- potassium chromium vanadium fluoride (K3Cr2V2F13) (No. 139): r2SCAN meta-GGA unit cell volume (40 atoms) 512.8 Å³, volume per atom 12.82 Å³
- Li2HOI (No. 62): SevenNet-l3i5 (machine-learned potential) cell volume V (Z = 4) 396.4 Å³
- nickel palladium copper phosphide (NiPd2Cu3P6) (No. 148): DFT (PBEsol) cell volume V (hexagonal axes, 36 atoms) 508.7 Å³, volume per atom 14.13 Å³
- alpha-Ti (No. 194): r2SCAN meta-GGA unit cell volume (2 atoms) 34.60 Å³
- TiP-type MoC: DFT (PBEsol) unit cell volume 81.95 Å³, number of atoms in the cell 8
- zinc manganese oxide (Zn2MnO4) (No. 74): r2SCAN+U+rVV10 unit cell volume 288.1 Å³, number of formula units Z 4
- ZrGe3O8 (No. 3): HSE06 hybrid DFT volume of the unit cell (12 atoms) 118.4 Å³
- In4Hf3O12 (P1): DFT (PBEsol) unit cell volume 230.9 Å³, number of formula units Z 1
- lanthanum scandium niobium oxide (La7ScNb24O72) (No. 8): r2SCAN meta-GGA unit cell volume (208 atoms) 2908 Å³
- HfGeW2Si2 (No. 38): HSE06 hybrid DFT cell volume V 185.0 Å³, number of formula units Z 2
- α-quartz SiO2 (No. 152): DFT-LDA cell volume (9 atoms) 105.8 Å³, volume per atom 11.76 Å³
- NaTcO(AsO4) (No. 62): r2SCAN meta-GGA unit-cell volume (32 atoms) 404.8 Å³